Simulation summary

Within PET-OMat-S (machine-learned potential), ZnTe (F-43m) is found to have a unit cell volume (8 atoms) of 236.3 Å³ and a volume per atom of 29.54 Å³.